DFT results

At the PET-MAD-S 1.6 (machine-learned potential) level, Zr$_6$GaSb$_2$ in P$\bar{6}$2m shows a volume of the unit cell of 200.0 Å³ and a number of formula units Z of 1.
At the DFT (r2SCAN) level, L12 TmIn$_3$ shows a unit cell volume of 95.76 Å³, a number of atoms in the cell of 4 and a volume per atom of 23.94 Å³.
At the r²SCAN+rVV10 level, NaGdBr$_4$ in P2/c shows a unit cell volume of 383.0 Å³, a number of atoms in the cell of 12 and a volume per atom of 31.92 Å³.
At the DFT-PBEsol level, ScGaN$_2$ in R$\bar{3}$m shows a cell volume V (hexagonal axes, 12 atoms) of 123.3 Å³.
According to DFT-PBE, SnSiO$_4$ in R$\bar{3}$m has a unit cell volume (hexagonal axes, 36 atoms) of 804.3 Å³.
At the DFT (r2SCAN) level, LiZr$_2$N$_3$ in C2/m shows a unit cell volume of 281.8 Å³, a number of formula units Z of 4 and a volume per atom of 11.74 Å³.
At the DFT-PBEsol level, Ag$_2$CuSn in Pmmn shows a cell volume of 134.4 Å³, a number of formula units Z of 2 and a volume per atom of 16.79 Å³.
At the DFT (r2SCAN) level, Mg$_2$VO$_3$ in P$\bar{3}$m1 shows a volume of the unit cell of 56.70 Å³ and a number of formula units Z of 1.
At the DFT (r2SCAN) level, RhPd$_3$ in I4/mmm shows a volume of the unit cell of 118.1 Å³, a number of formula units Z of 2 and a volume per atom of 14.76 Å³.
At the PET-MAD-S 1.6 (machine-learned potential) level, beta-Nb$_2$N shows a volume of the conventional unit cell (Z = 3) of 121.8 Å³.
According to LAK, Zn$_2$SeTe in P3m1 has a unit cell volume (4 atoms) of 107.5 Å³.
At the hybrid DFT (HSE06) level, Cd$_3$Zn$_4$S$_7$ in R3m shows a cell volume V (hexagonal axes) of 934.3 Å³, a number of formula units Z of 3 and a volume per atom of 22.25 Å³.
According to r²SCAN+rVV10, MgZnSe$_2$ in Pna2$_1$ has a unit cell volume of 387.7 Å³, a number of atoms in the cell of 16 and a volume per atom of 24.23 Å³.
At the PET-OMAD-S+D3(BJ) (machine-learned potential) level, CsKLi$_2$Te$_2$ in P$\bar{3}$m1 shows a conventional cell volume of 178.3 Å³ and a number of formula units Z of 1.
At the r²SCAN+U+rVV10 level, Hg$_2$Co$_{12}$Si$_{16}$O$_{41}$Cl$_8$ in Cm shows a unit cell volume (158 atoms) of 2144 Å³.
At the hybrid DFT (HSE06) level, InTaO$_4$ in I4$_1$/a shows a cell volume of 274.6 Å³ and a number of atoms in the cell of 24.
According to PET-MAD-S 1.6 (machine-learned potential), SrAl$_2$Ga$_2$ in P$\bar{3}$m1 has a cell volume V (5 atoms) of 119.8 Å³.
At the r²SCAN+rVV10 level, RbHgBr$_3$ in C2/c shows a cell volume V of 2084 Å³, a number of atoms in the cell of 60 and a volume per atom of 34.74 Å³.
According to LAK, LaPd5 in P6/mmm has a unit cell volume (Z = 1) of 119.9 Å³ and a volume per atom of 19.98 Å³.
At the mBEEF level, B$_5$PN$_2$Sb$_2$ in Imm2 shows a unit cell volume of 228.7 Å³, a number of atoms in the cell of 20 and a volume per atom of 11.43 Å³.
At the r²SCAN+rVV10 level, NaLiTe in Pnma shows a cell volume V (12 atoms) of 289.1 Å³ and a volume per atom of 24.09 Å³.
At the DFT-PBEsol level, chalcopyrite CdGeAs$_2$ shows a conventional cell volume of 399.8 Å³ and a number of formula units Z of 4.
At the DFT (LDA) level, TiIn$_6$ in Fm$\bar{3}$m shows a unit cell volume of 641.7 Å³, a number of formula units Z of 4 and a volume per atom of 22.92 Å³.
At the DFT (r2SCAN) level, Ga$_9$Ge$_2$BiAs$_6$ in Imm2 shows a unit cell volume (36 atoms) of 854.6 Å³.